PtAu2Zn3 (P4/mmm) by DFT (r2SCAN) => energy above the convex hull 22 meV atom⁻¹, atomization energy per atom 3.17 eV/atom, N(E<sub>F</sub>) 0.29 per eV per atom, bare Sommerfeld coefficient 4.14 mJ/(mol K²), density 14.34 g/cc, heat of formation with spin-orbit effects included -0.338 eV/atom